barium copper arsenide (BaCu₄As₂) [R3̄m] (+0.8% (0001) biaxial strain) was studied in HSE06, where its calculated band gap equals 0.00 eV. NiSb2Te5 [P3] was studied in r2SCAN+rVV10, where its total magnetic moment per atom equals 0.00 Bohr magnetons per atom. Within r2SCAN, V2Ni9Al [P4/mmm] is found to have an orbital-resolved DOS at E_F for V 3d (eV⁻¹ per V atom) of 1.88, an orbital-resolved DOS at E_F for Ni 3d (eV⁻¹ per Ni atom) of 0.43 and an orbital-resolved DOS at E_F for Al 3p (eV⁻¹ per Al atom) of 0.33. Cu2GaAl2 [Pmmn] was studied in r2SCAN, where its aluminum 3p occupation number per atom equals 2.3 and its occupied Al 3p band center relative to the Fermi level equals -4.24 eV. thallium bismuth manganese telluride (Tl₃Bi₂MnTe₆) [C2/m] was studied in r2SCAN+rVV10, where its magnitude of the Mn spin magnetic moment with spin-orbit coupling equals 4.33 μB and its total spin magnetic moment with spin-orbit coupling equals 4.36 μB per formula unit. Within r2SCAN, La3Si2O8F [C2/c] (at 300 K) is found to have a median heat-carrier MFP of 25 nm, a v_median of heat-carrying phonons of 2.7 km/s and a median relaxation time of heat-carrying phonons of 7.1 ps. Within r2SCAN with HSE06 band edges, Al replacing Zn in defect chalcopyrite zinc gallium selenide (optimal growth conditions for forming the defect) is found to have an E_f(q = +1, E_F = E_VBM) of -1.31 eV, an E_f(q = 0, E_F = E_VBM) of 1.18 eV and an E_f(q = -1, E_F = E_VBM) of 3.97 eV. Within r2SCAN, Sn₂GeSi₅ [Amm2] is found to have a volume of 23.8 A^3/atom. Within r2SCAN, the (100) facet of SrLaO₄ [Cm] (top layer O, then La and, on the other side, top layer O, then O, O and Sr) is found to have an average surface energy of 0.84 J/m^2 and a mean tensile surface stress averaged over in-plane directions of 0.2 N/m. Within r2SCAN, CoIrGe2 [P21/m] is found to have a maximum atomic magnetic moment μ_max of 1.14 μB, a saturation magnetisation μ_0M_s of 0.00 T, an abs(P(E_F)) of 0.00 % and a FM stabilisation energy against the most favourable competing order of -75 meV per magnetic atom. BaAg4Au8 [I4/mmm] was studied in r2SCAN, where its interband ε_2 averaged over 800–2500 nm equals 49. A Ta-on-Y antisite in tetragonal double perovskite barium yttrium tantalate was studied in r2SCAN with HSE06 band edges, where its number of unpaired electrons (q = +2) equals 0.00, its number of unpaired electrons (q = +1) equals 1 and its number of unpaired electrons (q = -1) equals 3.